formula & method & Sommerfeld coefficient [mJ/(mol K²)] \\
\hline
Zn & experiment & 0.63 \\
Ti & experiment & 3.24 \\
Fe & experiment & 4.98 \\
La5Rh4 & experiment & 18.81 \\
Au (fcc) & experiment & 0.689 \\
CeCu2Si2 (polycrystal, approximate, normal state, extrapolated to 0 K) & experiment & 1000 \\
CeNi5 (low-temperature value) & experiment & 40.02 \\
Al (normal state in 300 Oe field) & experiment & 1.35 \\
Au (low-temperature linear term, rough value) & experiment & 0.669 \\
ThNi4Al (polycrystal, Haucke compound) & experiment & 13.62 \\
Yb & experiment & 2.8 \\
Ag (Fm-3m, fcc) & experiment & 0.64 \\
PrCu2Si2 & experiment & 225 \\
Sn & experiment & 1.67 \\
ScB2 (P6/mmm, AlB2 type) & experiment & 2.199 \\
Pb (fcc) & experiment & 3 \\